Simulation summary

[r2SCAN meta-GGA] Na6Si2O7 (space group P-1): volume of the unit cell (Z = 2) = 372.6 Å³
[r2SCAN meta-GGA] LuPO4 (space group P4/nbm): unit-cell volume = 125.3 Å³, number of atoms in the cell = 12